Simulation summary

## SiO₂ [No. 182]
WC results
volume of the unit cell (12 atoms): 185.8 Å³

## Pb4SSe3 [P-6m2]
PET-OMat-S (machine-learned potential) results
volume of the unit cell: 287.2 Å³
number of formula units Z: 1

## ZrVRe [No. 74]
PBEsol results
volume of the unit cell (Z = 4): 198.2 Å³

## Rh₂CuAl₂ [No. 156]
optB88-vdW results
volume of the unit cell (5 atoms): 77.16 Å³

## KCdBiBr₆ [No. 149]
PET-OMAD-S (machine-learned potential) results
volume of the unit cell: 320.8 Å³
number of atoms in the cell: 9

## CdSbP [No. 5]
r2SCAN+rVV10 results
volume of the unit cell: 315.1 Å³
number of formula units Z: 4

## Pd₂AuIn₃ [No. 164]
r2SCAN+rVV10 results
volume of the unit cell (Z = 1): 108.2 Å³

## Tb₄GaSbS₉ [No. 41]
PBE+D3 results
volume of the unit cell: 2573 Å³
number of atoms in the cell: 120

## SrPbHf₂O₆ [No. 121]
PBEsol results
volume of the unit cell: 270.9 Å³
number of formula units Z: 2

## MnFePdNi₃Pt₂ [No. 38]
PBE results
volume of the unit cell: 211.6 Å³
number of formula units Z: 2

## BaAg2SiF8 [P2/m]
r2SCAN results
volume of the unit cell (Z = 1): 178.2 Å³

## Y2Co2Cu [Immm]
HSE06 results
remark: doubtful: the cell isn't fully relaxed
volume of the unit cell: 193.2 Å³
number of formula units Z: 2
volume per atom: 19.32 Å³

## Ga₂STe₂ [No. 8]
PBEsol results
volume of the unit cell (Z = 2): 279.6 Å³
volume per atom: 27.96 Å³

## Zn₂PbAs [No. 6]
MACE-MPA-0 (machine-learned potential) results
remark: doubtful
volume of the unit cell: 87.92 Å³
number of formula units Z: 1

## Ba₂Zn₄BiP₃ [No. 21]
r2SCAN results
volume of the unit cell: 449.2 Å³
number of atoms in the cell: 20

## Bi₂MgO₆ [No. 162]
HSE06 results
volume of the unit cell: 115.3 Å³
number of formula units Z: 1
volume per atom: 12.81 Å³